Calculations on alpha-LiAlO2 [R-3m] with DFT (r2SCAN) yield a net moment of 0.0 μB/atom. Calculations on CdNi4O8 [R-3m] with r2SCAN+U yield a Curie Weiss temperature of -64 K.